Computed values

formula & space group & theory & remark & result \\
\hline
SnTi₂AsTe₂ & P4̄m2 & SCAN+rVV10 & - & cell volume V (6 atoms) 125.2 Å³ \\
Sr₂SeI₂ & P3̄m1 & vdW-DF3-opt2 & - & conventional cell volume (5 atoms) 190.2 Å³ \\
Ga₂FeLa & Cmmm & r²SCAN & - & unit cell volume 335.8 Å³; number of atoms in the cell 16 \\
Ru₂GeAl & P4/mmm & optB86b-vdW & - & conventional cell volume (4 atoms) 53.91 Å³; volume per atom 13.48 Å³ \\
RhLaSi₃ & Fmm2 & r2SCAN+rVV10 & - & volume of the conventional unit cell (Z = 4) 357.3 Å³; volume per atom 17.87 Å³ \\
PtRh₄ & I4/m & PET-OMat-S (machine-learned potential) & - & volume of the unit cell (10 atoms) 143.4 Å³ \\
Be₁₇Hf₂ & R3̄m & r²SCAN & - & cell volume V (hexagonal axes, 57 atoms) 526.1 Å³ \\
FeCuCaP₂ & I4̄m2 & MACE-MPA-0 (machine-learned potential) & not the ground state & volume of the conventional unit cell (10 atoms) 153.0 Å³; volume per atom 15.30 Å³ \\
AuGe & P63/mmc & vdW-DF3-opt1 & - & conventional cell volume (Z = 2) 78.59 Å³ \\
Cr3Pt2Au3 & Cmmm & PET-OMat-S (machine-learned potential) & not the ground state & cell volume (16 atoms) 258.8 Å³ \\
SnCa₂O₄ & Pbam & PBE & - & unit-cell volume (14 atoms) 188.0 Å³ \\
YPS₄ & I4₁/acd & r2SCAN+rVV10 & - & volume of the unit cell (Z = 16) 2159 Å³ \\
AuBa₂As & Cmcm & r2SCAN+rVV10 & - & unit cell volume 583.0 Å³; number of atoms in the cell 16 \\
KTlGa2Te3 & C2/m & r2SCAN+rVV10 & - & volume of the unit cell (Z = 4) 948.9 Å³; volume per atom 33.89 Å³ \\
InRbS₂ & R3̄m & PBEsol & - & unit cell volume (hexagonal axes) 297.7 Å³; number of formula units Z 3; volume per atom 24.81 Å³ \\
ZnCdO₂ & R3m & PBE & - & unit cell volume (hexagonal axes, 12 atoms) 175.3 Å³ \\
NbBaCsSe₄ & P2₁/m & PBE & - & conventional cell volume 535.9 Å³; number of formula units Z 2 \\
NiTiSi₂ & P4/mmm & PET-OMAD-S (machine-learned potential) & - & unit-cell volume 49.37 Å³; number of formula units Z 1 \\
NbN2 & C2/m & r²SCAN & - & cell volume (Z = 44) 1975 Å³ \\
InPS₄ & I4̄ & PET-MAD-S 1.6 (machine-learned potential) & - & unit-cell volume (12 atoms) 302.2 Å³ \\
HfCrN₂ & R3̄m & r²SCAN & - & unit cell volume (hexagonal axes, 12 atoms) 122.4 Å³; volume per atom 10.20 Å³ \\
K₂Cs₂NCl & Pm & PBEsol & doubtful: the cells may differ in a second way, such as a distortion that only some of them made, so their differences needn't come from the stated change & unit cell volume (12 atoms) 462.4 Å³ \\
PtPrAs & P6₃/mmc & r2SCAN+rVV10 & - & volume of the unit cell 261.0 Å³; number of atoms in the cell 12 \\
PdTl2 & I4/mcm & r²SCAN & - & conventional cell volume 270.4 Å³; number of formula units Z 4 \\
HgPbSeTe & P3m1 & PBEsol & doubtful & conventional cell volume (Z = 1) 143.3 Å³ \\
YLF (YLiF₄) & - & r²SCAN & - & cell volume V (Z = 4) 285.4 Å³ \\
ZrCs₂I₆ & P6₃mc & r2SCAN+rVV10 & - & conventional cell volume 776.5 Å³; number of formula units Z 2 \\
CoZrGe & Cmc2₁ & PET-OMat-S (machine-learned potential) & - & unit cell volume (12 atoms) 191.7 Å³ \\
VNa₃S₂Se₂ & Fmm2 & HSE06 & - & unit cell volume (Z = 4) 756.7 Å³; volume per atom 23.65 Å³ \\
Sn₂Pb₃Se₄Te & R3m & HSE06 & - & volume of the unit cell (hexagonal axes, 30 atoms) 888.3 Å³ \\
MnCoP₂ & Pmn2₁ & PET-OMat-S (machine-learned potential) & - & cell volume V 92.33 Å³; number of formula units Z 2; volume per atom 11.54 Å³ \\
Ho3Al5O12 & Ia-3d & HSE06 & - & unit cell volume 1710 Å³; number of formula units Z 8 \\